{"formula": "tetragonal TiIrF₅", "sg": "P4/m", "xc": "r²SCAN+U", "cell volume V (56 atoms) [Å³]": 1006}
{"formula": "monoclinic RbKLiP", "sg": "P2₁/m", "xc": "SevenNet-l3i5 (machine-learned potential)", "cell volume V (Z = 2) [Å³]": 249.6}
{"formula": "Cd3HgSeS3", "sg": "Imm2", "xc": "Stillinger-Weber (force field)", "cell volume V [Å³]": 819.3, "number of formula units Z": 4}
{"formula": "tetragonal RbNbO₃", "sg": "P4mm", "xc": "r²SCAN+U", "cell volume V [Å³]": 81.10, "number of atoms in the cell": 5}
{"formula": "orthorhombic Sr₂AgGa₃", "sg": "Fmmm", "xc": "r2SCAN", "cell volume V (Z = 8) [Å³]": 1234, "volume per atom [Å³]": 25.70}
{"formula": "orthorhombic Fe₅Al₆", "sg": "Immm", "xc": "r2SCAN", "cell volume V [Å³]": 291.3, "number of atoms in the cell": 22}
{"formula": "monoclinic RbKBa₄Bi₂O₁₀", "sg": "C2/m", "xc": "MACE-MPA-0 (machine-learned potential)", "cell volume V [Å³]": 718.3, "number of formula units Z": 2}
{"formula": "tetragonal NbMoWCrN₂", "sg": "P4mm", "xc": "r2SCAN", "cell volume V [Å³]": 71.97, "number of atoms in the cell": 6}
{"formula": "orthorhombic Ba₂InAlO₅", "sg": "Imma", "xc": "r2SCAN", "cell volume V (Z = 4) [Å³]": 551.1, "volume per atom [Å³]": 15.31}
{"formula": "monoclinic Al₂In₂PAs₃", "sg": "C2/m", "xc": "BEEF-vdW", "cell volume V [Å³]": 333.4, "number of formula units Z": 2, "volume per atom [Å³]": 20.84}
{"formula": "cubic YRh₂", "sg": "Fd3̄m", "xc": "MACE-MPA-0 (machine-learned potential)", "cell volume V [Å³]": 438.0, "number of atoms in the cell": 24}
{"formula": "leningradite (PbCu₃V₂O₈Cl₂)", "xc": "r²SCAN+U", "cell volume V (Z = 4) [Å³]": 929.9}
{"formula": "tetragonal GdTaSbO", "sg": "P4/nmm", "xc": "r2SCAN", "cell volume V (8 atoms) [Å³]": 160.2, "volume per atom [Å³]": 20.03}
{"formula": "hexagonal Mg₃NiPd₂Ga₃", "sg": "P6̄2m", "xc": "SevenNet-0 (machine-learned potential)", "cell volume V [Å³]": 147.1, "number of atoms in the cell": 9}
{"formula": "tetragonal BSb", "sg": "P4₂/mnm", "xc": "MACE-MPA-0 (machine-learned potential)", "cell volume V [Å³]": 156.6, "number of atoms in the cell": 8}
{"formula": "monoclinic Rb₃YU₂Te₆", "sg": "C2/m", "xc": "r²SCAN+rVV10", "cell volume V (Z = 2) [Å³]": 920.6}
{"formula": "bcc Pb", "xc": "WC", "cell volume V (2 atoms) [Å³]": 59.79, "volume per atom [Å³]": 29.90}
{"formula": "spinel MgRh₂O₄", "xc": "PBEsol", "cell volume V [Å³]": 619.3, "number of formula units Z": 8}
{"formula": "trigonal GeSc₄Te₇", "sg": "P3̄m1", "xc": "vdW-DF-cx", "cell volume V (Z = 1) [Å³]": 348.8}
{"formula": "NbOCl2", "sg": "C2/m", "xc": "r²SCAN+rVV10", "cell volume V (Z = 4) [Å³]": 320.0}
{"formula": "Y2Ni2O5", "sg": "I4/mmm", "xc": "r²SCAN+U", "cell volume V (Z = 2) [Å³]": 226.8}
{"formula": "LaSc3N4", "sg": "P-43m", "xc": "r2SCAN", "cell volume V [Å³]": 129.5, "number of atoms in the cell": 8, "volume per atom [Å³]": 16.19}
{"formula": "orthorhombic SnSi₃O₈", "sg": "Pmmm", "xc": "rigid-ion Morse (force field)", "cell volume V [Å³]": 110.6, "number of formula units Z": 1}
{"formula": "tetragonal Pd₄Ni₄Pt", "sg": "I4/mmm", "xc": "HISS", "cell volume V (Z = 2) [Å³]": 249.6}
{"formula": "monoclinic NaBO₂", "sg": "P2₁/c", "xc": "r2SCAN", "cell volume V (16 atoms) [Å³]": 205.0, "volume per atom [Å³]": 12.81}
{"formula": "monoclinic Zr₂Si₂SO₇", "sg": "Cm", "xc": "PBE", "cell volume V (Z = 2) [Å³]": 305.8}
{"formula": "cubic CoCu₂", "sg": "Fm3̄m", "xc": "MACE-MPA-0 (machine-learned potential)", "cell volume V [Å³]": 175.5, "number of formula units Z": 4}
{"formula": "Pt2GaSi", "sg": "Pmn21", "xc": "r2SCAN", "cell volume V [Å³]": 123.2, "number of atoms in the cell": 8, "volume per atom [Å³]": 15.40}
{"formula": "hexagonal CsNi₃Sn₄Ge", "sg": "P6/mmm", "xc": "r2SCAN", "cell volume V [Å³]": 224.7, "number of formula units Z": 1}
{"formula": "triclinic AuAlBrI₃", "sg": "P1", "xc": "optB88-vdW", "cell volume V (Z = 1) [Å³]": 226.5}
{"formula": "tetragonal LuRuZn₂", "sg": "I4/mmm", "xc": "PBEsol", "cell volume V (8 atoms) [Å³]": 125.5}
{"formula": "tetragonal SbVO₄", "sg": "I4₁/a", "xc": "LDA", "cell volume V (24 atoms) [Å³]": 276.3}